Calculations on electron transport in Bi$_{2}$Hf$_{2}$Ni$_{4}$Sb$_{2}$Zr (#121) with r²SCAN + SOC (remark: The undoped crystal's own electrons and holes change the coefficient by 10 μV/K or more up to 10¹⁸ per cm³ at 600 K and up to 10¹⁹ at 900 K, and the second set's often at heavier doping and lower temperature too. Those values hang on the gap, and on giving electrons and holes the same relaxation time. HSE06 gives these bands a gap of 0.61 eV) yield a maximum PF/τ at 300 K of 13 ×10¹⁰ W/(m K² s), a maximum PF/τ at 600 K of 43 ×10¹⁰ W/(m K² s) and a maximum PF/τ at 900 K of 74 ×10¹⁰ W/(m K² s). Calculations on valence-band holes in Hg$_{4}$Pt (#229) with HSE06 + SOC yield a maximum PF/τ at 300 K of 5.0 ×10¹⁰ W/(m K² s), a maximum PF/τ at 600 K of 17 ×10¹⁰ W/(m K² s) and a maximum PF/τ at 900 K of 29 ×10¹⁰ W/(m K² s). With HSE06 + SOC, we obtain for electron transport in ordered Hf$_{0.5}$Ti$_{0.5}$O$_{2}$ (#88) a maximum PF/τ at 300 K of 22 ×10¹⁰ W/(m K² s), a maximum PF/τ at 600 K of 38 ×10¹⁰ W/(m K² s) and a maximum PF/τ at 900 K of 42 ×10¹⁰ W/(m K² s). With r²SCAN + SOC, we obtain for electron transport in gamma-silicon nitride a maximum PF/τ at 300 K of 7.9 ×10¹⁰ W/(m K² s), a maximum PF/τ at 600 K of 22 ×10¹⁰ W/(m K² s) and a maximum PF/τ at 900 K of 40 ×10¹⁰ W/(m K² s). Calculations on electron transport in BaS$_{4}$Sc$_{2}$ (#62) with r²SCAN + SOC yield a maximum PF/τ at 300 K of 4.1 ×10¹⁰ W/(m K² s), a maximum PF/τ at 600 K of 10 ×10¹⁰ W/(m K² s) and a maximum PF/τ at 900 K of 17 ×10¹⁰ W/(m K² s). Calculations on valence-band holes in AgLa$_{5}$S$_{8}$ (#82) with r²SCAN + SOC yield a maximum PF/τ at 300 K of 12 ×10¹⁰ W/(m K² s), a maximum PF/τ at 600 K of 21 ×10¹⁰ W/(m K² s) and a maximum PF/τ at 900 K of 23 ×10¹⁰ W/(m K² s). Calculations on holes in Cu3VTe3Se (R3m) with r²SCAN + SOC (remark: The undoped crystal's own electrons and holes change the coefficient by 10 μV/K or more up to 10¹⁸ per cm³ at 600 K and up to 10¹⁹ at 900 K, and the second set's often at heavier doping and lower temperature too. Those values hang on the gap, and on giving electrons and holes the same relaxation time. r2SCAN usually makes a gap too narrow. HSE06 gives these bands a gap of 1.03 eV) yield a maximum PF/τ at 300 K of 8.5 ×10¹⁰ W/(m K² s), a maximum PF/τ at 600 K of 23 ×10¹⁰ W/(m K² s) and a maximum PF/τ at 900 K of 37 ×10¹⁰ W/(m K² s). With HSE06 + SOC, we obtain for valence-band holes in O$_{14}$P$_{4}$Rh$_{2}$Sr (#2) a maximum PF/τ at 300 K of 9.1 ×10¹⁰ W/(m K² s), a maximum PF/τ at 600 K of 12 ×10¹⁰ W/(m K² s) and a maximum PF/τ at 900 K of 13 ×10¹⁰ W/(m K² s). Calculations on valence-band holes in BaLi$_{2}$MgO$_{8}$P$_{2}$ (#147) with HSE06 + SOC yield a maximum PF/τ at 300 K of 19 ×10¹⁰ W/(m K² s), a maximum PF/τ at 600 K of 26 ×10¹⁰ W/(m K² s) and a maximum PF/τ at 900 K of 25 ×10¹⁰ W/(m K² s). Calculations on electrons in SnNb2O6 (C2/c) with HSE06 + SOC yield a maximum PF/τ at 300 K of 15 ×10¹⁰ W/(m K² s) and a maximum PF/τ at 600 K of 22 ×10¹⁰ W/(m K² s). Calculations on valence-band holes in lithium boron nitride (#14) with r²SCAN + SOC yield a maximum PF/τ at 300 K of 9.7 ×10¹⁰ W/(m K² s), a maximum PF/τ at 600 K of 23 ×10¹⁰ W/(m K² s) and a maximum PF/τ at 900 K of 37 ×10¹⁰ W/(m K² s). With r²SCAN + SOC, we obtain for electron transport in CdCu$_{2}$Se$_{4}$Si (#121) (remark: The undoped crystal's own electrons and holes change the coefficient by 10 μV/K or more up to 10¹⁸ per cm³ at 900 K, and the second set's often at heavier doping and lower temperature too. Those values hang on the gap, and on giving electrons and holes the same relaxation time. r2SCAN usually makes a gap too narrow. HSE06 gives these bands a gap of 1.45 eV) a maximum PF/τ at 300 K of 1.3 ×10¹⁰ W/(m K² s), a maximum PF/τ at 600 K of 3.5 ×10¹⁰ W/(m K² s) and a maximum PF/τ at 900 K of 9.9 ×10¹⁰ W/(m K² s). Calculations on holes in Bi2GeS4 (R-3m) with r²SCAN + SOC (remark: The undoped crystal's own electrons and holes change the coefficient by 10 μV/K or more up to 10¹⁸ per cm³ at 600 K and up to 10¹⁹ at 900 K, and the second set's often at heavier doping and lower temperature too. Those values hang on the gap, and on giving electrons and holes the same relaxation time. r2SCAN usually makes a gap too narrow. HSE06 gives these bands a gap of 0.73 eV) yield a (S²σ/τ)_max at T = 300 K subject to abs(S) ≥ 100 μV/K of 34 ×10¹⁰ W/(m K² s). With HSE06 + SOC, we obtain for electrons in CN (Pnnm) a maximum PF/τ at 300 K of 18 ×10¹⁰ W/(m K² s), a maximum PF/τ at 600 K of 43 ×10¹⁰ W/(m K² s) and a maximum PF/τ at 900 K of 71 ×10¹⁰ W/(m K² s). With r²SCAN + SOC, we obtain for electron transport in H$_{2}$Na$_{3}$NpO$_{6}$ (#43) (remark: The undoped crystal's own electrons and holes change the coefficient by 10 μV/K or more up to 10²⁰ per cm³ at 900 K, and the second set's often at heavier doping and lower temperature too. Those values, of which some even have their sign reversed, hang on the gap, and on giving electrons and holes the same relaxation time. r2SCAN usually makes a gap too narrow. HSE06 gives these bands a gap of 3.14 eV; The electrons are so heavy that they may hop rather than move in bands, which the calculation assumes) a maximum PF/τ at 300 K of 0.14 ×10¹⁰ W/(m K² s), a maximum PF/τ at 600 K of 0.071 ×10¹⁰ W/(m K² s) and a maximum PF/τ at 900 K of 0.048 ×10¹⁰ W/(m K² s). Calculations on valence-band holes in Al$_{4}$GeO$_{8}$ (#12) with HSE06 + SOC (remark: The holes are so heavy that they may hop rather than move in bands, which the calculation assumes) yield a maximum PF/τ at 300 K of 8.7 ×10¹⁰ W/(m K² s), a maximum PF/τ at 600 K of 13 ×10¹⁰ W/(m K² s) and a maximum PF/τ at 900 K of 17 ×10¹⁰ W/(m K² s). With r²SCAN + SOC, we obtain for electron transport in As$_{4}$CdIn$_{4}$Se (#160) (remark: The undoped crystal's own electrons and holes change the coefficient by 10 μV/K or more up to 10¹⁸ per cm³ at 600 K and up to 10¹⁸ at 900 K, and the second set's often at heavier doping and lower temperature too. Those values hang on the gap, and on giving electrons and holes the same relaxation time. r2SCAN usually makes a gap too narrow. HSE06 gives these bands a gap of 0.35 eV) a (S²σ/τ)_max at T = 300 K subject to abs(S) ≥ 100 μV/K of 0.44 ×10¹⁰ W/(m K² s), a (S²σ/τ)_max at T = 600 K subject to abs(S) ≥ 100 μV/K of 1.5 ×10¹⁰ W/(m K² s) and a (S²σ/τ)_max at T = 900 K subject to abs(S) ≥ 100 μV/K of 3.2 ×10¹⁰ W/(m K² s). With r²SCAN + SOC, we obtain for electron transport in ordered Mg$_{0.125}$Cd$_{0.875}$O (#156) (remark: The undoped crystal's own electrons and holes change the coefficient by 10 μV/K or more up to 10¹⁸ per cm³ at 600 K and up to 10¹⁹ at 900 K, and the second set's often at heavier doping and lower temperature too. Those values hang on the gap, and on giving electrons and holes the same relaxation time. r2SCAN usually makes a gap too narrow. HSE06 gives these bands a gap of 1.45 eV) a maximum PF/τ at 300 K of 1.4 ×10¹⁰ W/(m K² s), a maximum PF/τ at 600 K of 3.9 ×10¹⁰ W/(m K² s) and a maximum PF/τ at 900 K of 7.1 ×10¹⁰ W/(m K² s). With HSE06 + SOC, we obtain for valence-band holes in AgAsCaO$_{4}$ (#63) a maximum PF/τ at 300 K of 23 ×10¹⁰ W/(m K² s), a maximum PF/τ at 600 K of 50 ×10¹⁰ W/(m K² s) and a maximum PF/τ at 900 K of 65 ×10¹⁰ W/(m K² s). With r²SCAN + SOC, we obtain for electron transport in ordered Sr$_{0.5}$Ca$_{0.5}$Te (#166) a maximum PF/τ at 300 K of 10 ×10¹⁰ W/(m K² s), a maximum PF/τ at 600 K of 28 ×10¹⁰ W/(m K² s) and a maximum PF/τ at 900 K of 51 ×10¹⁰ W/(m K² s). With HSE06 + SOC, we obtain for valence-band holes in ordered Cu$_{3}$Ta$_{0.5}$Nb$_{0.5}$S$_{4}$ (#115) a (S²σ/τ)_max at T = 300 K subject to abs(S) ≥ 100 μV/K of 16 ×10¹⁰ W/(m K² s). With r²SCAN + SOC, we obtain for electron transport in ordered Sr$_{0.5}$Ca$_{0.5}$O (#166) a maximum PF/τ at 300 K of 11 ×10¹⁰ W/(m K² s), a maximum PF/τ at 600 K of 31 ×10¹⁰ W/(m K² s) and a maximum PF/τ at 900 K of 56 ×10¹⁰ W/(m K² s). Calculations on electron transport in BeCdS$_{2}$ (#122) with r²SCAN + SOC yield a maximum PF/τ at 300 K of 2.1 ×10¹⁰ W/(m K² s), a maximum PF/τ at 600 K of 5.8 ×10¹⁰ W/(m K² s) and a maximum PF/τ at 900 K of 13 ×10¹⁰ W/(m K² s). Calculations on electron transport in As$_{4}$Ga$_{2}$Sr$_{3}$ (#15) with r²SCAN + SOC (remark: The undoped crystal's own electrons and holes change the coefficient by 10 μV/K or more up to 10¹⁸ per cm³ at 900 K, and the second set's often at heavier doping and lower temperature too. Those values hang on the gap, and on giving electrons and holes the same relaxation time. r2SCAN usually makes a gap too narrow. HSE06 gives these bands a gap of 1.31 eV) yield a maximum PF/τ at 300 K of 11 ×10¹⁰ W/(m K² s), a maximum PF/τ at 600 K of 25 ×10¹⁰ W/(m K² s) and a maximum PF/τ at 900 K of 36 ×10¹⁰ W/(m K² s). Calculations on electrons in BiGaO3 (Pcca) with HSE06 + SOC yield a maximum PF/τ at 300 K of 2.5 ×10¹⁰ W/(m K² s), a maximum PF/τ at 600 K of 6.9 ×10¹⁰ W/(m K² s) and a maximum PF/τ at 900 K of 12 ×10¹⁰ W/(m K² s). With r²SCAN + SOC, we obtain for electron transport in ilmenite-type magnesium metastannate a maximum PF/τ at 300 K of 2.3 ×10¹⁰ W/(m K² s), a maximum PF/τ at 600 K of 6.4 ×10¹⁰ W/(m K² s) and a maximum PF/τ at 900 K of 12 ×10¹⁰ W/(m K² s). With r²SCAN + SOC, we obtain for valence-band holes in CuInS$_{4}$Ti (#74) (remark: The undoped crystal's own electrons and holes change the coefficient by 10 μV/K or more up to 10¹⁹ per cm³ at 300 K, up to 10²⁰ at 600 K and up to 10²¹ at 900 K, and the second set's often at heavier doping and lower temperature too. Those values hang on the gap, and on giving electrons and holes the same relaxation time. r2SCAN can close a real gap. HSE06 gives these bands a gap of 0.58 eV) a (S²σ/τ)_max at T = 300 K subject to abs(S) ≥ 100 μV/K of 10 ×10¹⁰ W/(m K² s). With r²SCAN + SOC, we obtain for valence-band holes in stibioclaudetite (AsO$_{3}$Sb) (#14) a maximum PF/τ at 300 K of 14 ×10¹⁰ W/(m K² s), a maximum PF/τ at 600 K of 22 ×10¹⁰ W/(m K² s) and a maximum PF/τ at 900 K of 24 ×10¹⁰ W/(m K² s). With HSE06 + SOC, we obtain for electron transport in CuSSrTe$_{2}$Y (#63) a maximum PF/τ at 300 K of 3.0 ×10¹⁰ W/(m K² s), a maximum PF/τ at 600 K of 8.2 ×10¹⁰ W/(m K² s) and a maximum PF/τ at 900 K of 15 ×10¹⁰ W/(m K² s). Calculations on electron transport in AsCa$_{4}$NSe (#107) with HSE06 + SOC yield a (S²σ/τ)_max at T = 600 K subject to abs(S) ≥ 100 μV/K of 8.3 ×10¹⁰ W/(m K² s) and a (S²σ/τ)_max at T = 900 K subject to abs(S) ≥ 100 μV/K of 18 ×10¹⁰ W/(m K² s). With r²SCAN + SOC, we obtain for valence-band holes in AsGaSr (#62) (remark: The undoped crystal's own electrons and holes change the coefficient by 10 μV/K or more up to 10²⁰ per cm³ at 300 K, up to 10²⁰ at 600 K and up to 10²⁰ at 900 K, and the second set's often at heavier doping and lower temperature too. Those values hang on the overlap, and on giving electrons and holes the same relaxation time. r2SCAN can close a real gap. HSE06 gives these bands no gap) a maximum PF/τ at 300 K of 8.4 ×10¹⁰ W/(m K² s), a maximum PF/τ at 600 K of 18 ×10¹⁰ W/(m K² s) and a maximum PF/τ at 900 K of 20 ×10¹⁰ W/(m K² s). With HSE06 + SOC, we obtain for electrons in Ba2Zr7O16 (R-3) a maximum PF/τ at 300 K of 10 ×10¹⁰ W/(m K² s), a maximum PF/τ at 600 K of 13 ×10¹⁰ W/(m K² s) and a maximum PF/τ at 900 K of 15 ×10¹⁰ W/(m K² s).